Task: estimate the HSE06 + spin-orbit coupling result for mobile electrons in BaIn in No. 63.
Answer: Seebeck coefficient S at T = 600 K and doping concentration 1e+18 cm⁻³ -2 μV K⁻¹, Seebeck coefficient S at T = 600 K and doping concentration 1e+19 cm⁻³ -2 μV K⁻¹, Seebeck coefficient S at T = 600 K and doping concentration 1e+20 cm⁻³ -4 μV K⁻¹ and Seebeck coefficient S at T = 600 K and doping concentration 1e+21 cm⁻³ -24 μV K⁻¹

Task: estimate the r2SCAN result for Cu2GaAlSe2S2 in No. 5.
Answer: hole effective mass along the b axis 0.85 m_e, m* of holes at 14° from the normal to (001) 1.1 m_e and valence-band hole effective mass at an angle of 14° to a 1.3 m_e

Task: estimate the DD-r²SCANH result for Ba3SSe2 in No. 71 (+1.5% [001]/[100] shear strain).
Answer: computed electronic band gap 3.47 eV

Q: What does r2SCAN give for Ba2Au3Ga4Sn in No. 115?
A: The mean Ba Bader volume is 25.8 Å3, the mean Au Bader volume is 27.7 Å3, the mean Ga Bader volume is 18.4 Å3 and the mean Sn Bader volume is 26.2 Å3.

Q: What does SCAN give for Mg3Nb6O11 in No. 164?
A: The computed electronic band gap is 0.48 eV.

Task: estimate the r2SCAN result for ussingite (Na2AlSi3O8(OH)).
Answer: hole mass 4° off [110] 11 m_e and hole mass 9° off [1−10] 15 m_e

Q: What does r²SCAN+rVV10 give for the InGa2Al2Sb5(102) surface in No. 5?
A: The surface energy σ is 0.69 J/m^2.

Task: estimate the r²SCAN+rVV10 result for BSe (boron monoselenide) in No. 160.
Answer: rate of change of the band gap with pressure -172 meV/GPa, computed ∂E_g/∂(ln V) 5.14 eV and bulk modulus B 30.0 GPa

Q: What does r²SCAN+rVV10 give for LiCd2GaSe4 in No. 82?
A: The electron band mass is 0.17 m_e.

Q: What does LDA give for ordered Si0.5Ge0.5 in No. 187 ((0001) plane strained biaxially by +1%, remaining dimensions unchanged)?
A: The computed electronic band gap is 0.29 eV.
Experimentally, Si0.5Ge0.5 (alloy, amorphous) has an optical gap of 1.43 eV (film, hydrogenated a-Si,Ge:H, about 50 at.% Ge, magnetron sputtered, Tauc plot).

Task: estimate the r2SCAN result for ThRuAsN in P4/nmm.
Answer: intensity reflection coefficient at 450 nm 40 %, intensity reflection coefficient at 550 nm 43 %, intensity reflection coefficient at 633 nm 49 % and intensity reflection coefficient at 650 nm 50 %

Q: What does r²SCAN shifted to the HSE06 gap give for CaAs2O6 in No. 15?
A: The direct absorption onset at α = 1 μm⁻¹ is 5.09 eV, the computed excess of the optical onset over the energy gap is 0.20 eV, the direct absorption onset at α = 10 μm⁻¹ is 6.33 eV, the α at 589 nm (direct transitions only) is 0.00 per μm and the theoretical maximum power conversion efficiency of a 0.5 μm thick solar cell from direct absorption is 0.0 %.

Q: What does r2SCAN give for SrFeIO6 in No. 149?
A: The mean Sr Bader volume is 17.8 Å3, the mean Fe Bader volume is 7.8 Å3, the mean I Bader volume is 8.4 Å3 and the mean O Bader volume is 15.2 Å3.

Q: What does r2SCAN give for Ti3PdN in No. 221?
A: The Im ε_inter at ħω = 0.5 eV is 19, the Im ε_inter at ħω = 0.75 eV is 31, the Im ε_inter at ħω = 1 eV is 29, the Im ε_inter at ħω = 1.25 eV is 22, the Im ε_inter at ħω = 1.5 eV is 27 and the Im ε_inter at ħω = 2 eV is 18.

Task: estimate the r²SCAN + spin-orbit coupling result for mobile electrons in ordered InSb0.5P0.5 in No. 122 (remark: The undoped crystal's own electrons and holes change the coefficient by 10 μV/K or more up to 10¹⁸ per cm³ at 900 K, and the second set's often at heavier doping and lower temperature too. Those values hang on the gap, and on giving electrons and holes the same relaxation time. r2SCAN usually makes a gap too narrow. HSE06 gives these bands a gap of 0.69 eV).
Answer: Seebeck coefficient S at T = 900 K and doping concentration 1e+18 cm⁻³ -206 μV K⁻¹ and Seebeck coefficient S at T = 900 K and doping concentration 1e+19 cm⁻³ -119 μV K⁻¹

Task: estimate the LDA result for PdPtNi8 in No. 83.
Answer: near-Fermi-level density of states (DOS, window half-width ≈ 0.4 eV) 1.601 states/eV per atom, spin polarization near the Fermi level -53.85 % and maximum local spin moment 0.644 μB

Q: What does r2SCAN give for Sc2Ir in No. 139?
A: The near-Fermi-level density of states (DOS, window half-width ≈ 0.2 eV) is 0.792 states/eV per atom, the mean carrier speed at the Fermi energy is 3.467 10⁵ m/s, the direction-averaged Drude plasma frequency is 3.970 eV, the bare in-plane plasma frequency ω_p,ab is 2.983 eV, the intraband plasma energy for polarisation parallel to the c axis is 5.430 eV and the direction-averaged ρλ is 13.33 10⁻¹⁶ Ω m².

Q: What does r2SCAN give for K3Ta2SbO9 in P-3m1 (remark: without LO-TO splitting)?
A: The ω_max(Γ) is 905 cm-1.

Task: estimate the r2SCAN result for V2Ru3Ge2 in R3m.
Answer: ratio of bulk modulus to shear modulus 2.41, longitudinal speed of sound 6.28 km s⁻¹, v_t 3.25 km s⁻¹, mean sound velocity v_m 3.63 km s⁻¹, characteristic Debye temperature Θ 444 K and glass limit of κ_lat 1.2 W m-1 K-1

Task: estimate the r²SCAN+rVV10 result for non-crystalline Ta2O5-TiO2-La2O3-Nb2O5 (38.7 mol% TiO2, 12.1 mol% La2O3 and 8.9 mol% Nb2O5, balance Ta2O5) (remark: a learned potential made the glass; this method failed its lab check; its conductivities tend to be low).
Answer: Allen-Feldman thermal conductivity at 300 K 0.736 W m-1 K-1 and α(300 K) 0.325 mm²/s

Q: What does r²SCAN with HSE06 band edges give for Se on P's site in RhSbP in P21/c (remark: further charges may be stable)?
A: The (1+/0) donor level above the valence band is 0.61 eV and the (1+/0) donor level below the conduction band is 0.12 eV.

Q: What does r2SCAN give for VO(SeO4) in C2/c?
A: The ratio of bulk modulus to shear modulus is 1.37, the longitudinal speed of sound is 6.14 km s⁻¹, the v_t is 3.74 km s⁻¹, the mean sound velocity v_m is 4.13 km s⁻¹, the characteristic Debye temperature Θ is 531 K and the glass limit of κ_lat is 1.4 W m-1 K-1.

Task: estimate the r²SCAN with HSE06 band edges result for the Co3Os/a-HfSiO4 interface (remark: a learned potential made the glass; doubtful).
Answer: p-type SBH 4.307 eV

Q: What does r2SCAN give for PbCdSTe in R3m (at 0.5 GPa)?
A: The atomic volume is 27.0 Å^3/atom.